Computed values

Ba2Ca2Bi2S in I4/mmm was studied in r2SCAN+rVV10, where its volume of the unit cell equals 503.3 Å³, its number of formula units Z equals 2 and its volume per atom equals 35.95 Å³.
Within MACE-MPA-0 (machine-learned potential), fcc In is found to have a unit cell volume of 108.8 Å³ and a number of atoms in the cell of 4.
Ba2LaInS5 in Cmc21 was studied in r2SCAN+rVV10, where its unit cell volume equals 991.8 Å³ and its number of atoms in the cell equals 36.
Within AM05, Sr2PdAg in P4/mmm is found to have a cell volume (4 atoms) of 107.0 Å³ and a volume per atom of 26.76 Å³.
ZrZnP in P-62m was studied in PBE, where its unit cell volume (9 atoms) equals 145.7 Å³.
AcRhSi3 in Cmcm was studied in r2SCAN, where its unit cell volume (Z = 4) equals 379.8 Å³.
RuV3S6 in P-1 was studied in r2SCAN, where its unit cell volume equals 164.4 Å³ and its number of atoms in the cell equals 10.
Within r2SCAN, Cs2SnPbSb2 in Pm is found to have a unit cell volume (6 atoms) of 255.4 Å³ and a volume per atom of 42.56 Å³.
Within vdW-DF2, TiHfZrTaSe8 in P2/m is found to have a volume of the conventional unit cell (Z = 1) of 321.0 Å³.
Sr2ScSbO6 in Fm-3m was studied in r2SCAN+rVV10, where its unit cell volume (40 atoms) equals 520.4 Å³.
In4AuSbAs4 in Imm2 was studied in MACE-MPA-0 (machine-learned potential), where its unit cell volume equals 598.9 Å³ and its number of formula units Z equals 2.
Li2CuF6 in Pnnm was studied in r2SCAN, where its unit cell volume (Z = 2) equals 191.9 Å³.
Ag2ZnSiS2Se2 in Fmm2 was studied in PBEsol, where its volume of the unit cell (32 atoms) equals 697.0 Å³ and its volume per atom equals 21.78 Å³.
Within PBEsol, CdZn3O4 in Cm is found to have a cell volume of 204.6 Å³, a number of atoms in the cell of 16 and a volume per atom of 12.79 Å³.
Ce2B3C5 in Amm2 was studied in r2SCAN, where its volume of the conventional unit cell equals 216.4 Å³ and its number of formula units Z equals 2.
MgTaNi2 in P4/mmm was studied in mBEEF, where its cell volume V (Z = 1) equals 58.28 Å³ and its volume per atom equals 14.57 Å³.
Ag3In2Ga2 in C2/m was studied in r2SCAN, where its volume of the unit cell equals 281.7 Å³, its number of atoms in the cell equals 14 and its volume per atom equals 20.12 Å³.
Y2GeTe4 in Pnma was studied in r2SCAN+rVV10, where its volume of the unit cell (Z = 4) equals 892.1 Å³.
Within PET-OMAD-S (machine-learned potential), Pb3SSe2 in P21/m is found to have a unit cell volume of 330.1 Å³ and a number of atoms in the cell of 12.
Within SevenNet-l3i5 (machine-learned potential), CaMn4O8 in R-3m is found to have a cell volume V (hexagonal axes) of 528.5 Å³ and a number of atoms in the cell of 39.
Tb4Ti3O12 in P-1 was studied in r2SCAN, where its volume of the unit cell (Z = 2) equals 430.2 Å³.
Within HSE06, Cs3KPb4O6 in R3 is found to have a unit cell volume (hexagonal axes) of 1115 Å³ and a number of formula units Z of 3.
MgCdZn3Te5 in R3m was studied in PBE, where its volume of the unit cell (hexagonal axes) equals 953.8 Å³ and its number of formula units Z equals 3.
Within r2SCAN, La2Pt4Ga3Bi in P-4m2 is found to have a unit cell volume (Z = 1) of 208.6 Å³.
Co2NiAg2CuAl6 in Pmm2 was studied in PBEsol, where its conventional cell volume (12 atoms) equals 157.7 Å³ and its volume per atom equals 13.14 Å³.
Within r2SCAN, K3Au3Sb2 in R-3m is found to have a cell volume V (hexagonal axes) of 733.7 Å³ and a number of formula units Z of 3.
Within r2SCAN, VNiSi in Pnma is found to have a unit cell volume (Z = 4) of 143.7 Å³.
Cs8At3Cl4 in C2/m was studied in r2SCAN+rVV10, where its unit cell volume (Z = 2) equals 1628 Å³.
Y2CdS4 in I-4m2 was studied in r2SCAN, where its cell volume V (Z = 2) equals 323.4 Å³.
Within r2SCAN, Sn3Si3P8 in Pm is found to have a unit cell volume of 330.2 Å³ and a number of atoms in the cell of 14.
Ta3Mo3Ge2Si in P-62m was studied in LDA, where its unit cell volume equals 136.9 Å³, its number of atoms in the cell equals 9 and its volume per atom equals 15.21 Å³.
CoMnF4 in P2/m was studied in r2SCAN+U, where its cell volume V (18 atoms) equals 225.5 Å³.